crystal	space group	method	conventional cell volume (10 atoms) [Å³]
strontium titanium trioxide	P2_1/m	DFT (PBEsol)	161.9